DFT results

Task: estimate the r2SCAN+rVV10 result for Ra2SrCl6 [P-62m, no. 189].
Answer: ΔEf -2.96 eV per atom

Task: estimate the DFT-r2SCAN result for MgIr5Zn2B2 [P4/mbm].
Answer: ΔEf -0.23 eV per atom